At the DFT (r2SCAN) level, tetragonal CrCo₂Ni (P4/mmm) shows an unscreened Drude plasma energy of 4.51 eV, a lowest plasmon frequency of 11.10 eV, a plasmonic quality factor −ε1/ε2 at 633 nm of 0.02, an αs (opaque sample) of 34 %, a daylight transmission at 10 nm thickness of 9 % and a width of the hyperbolic frequency range of 0.00 eV.

At the DFT (r2SCAN) level, orthorhombic BaAgIn₃ (Cmcm) shows an unscreened Drude plasma energy of 4.72 eV, a smallest principal Drude plasma energy ħω_p of 4.17 eV, a lowest plasmon frequency of 10.17 eV, a plasmonic quality factor −ε1/ε2 at 633 nm of 0.32, an αs (opaque sample) of 38 % and a daylight transmission at 10 nm thickness of 29 %.

At the DFT (r2SCAN) level, monoclinic Zr₈Co₂Rh (C2/m) shows an unscreened Drude plasma energy of 2.29 eV, a smallest principal Drude plasma energy ħω_p of 2.03 eV, a lowest plasmon frequency of 16.26 eV, an αs (opaque sample) of 41 %, a daylight transmission at 10 nm thickness of 19 % and a width of the hyperbolic frequency range of 0.00 eV.

At the DFT (r2SCAN) level, rock-salt InSe (Fm-3m) shows an unscreened Drude plasma energy of 6.53 eV, a lowest plasmon frequency of 1.91 eV, an interband transition threshold of 2.31 eV, a width of the transparency window above the plasmon of 0.41 eV, an αs (opaque sample) of 37 % and a daylight transmission at 10 nm thickness of 82 %.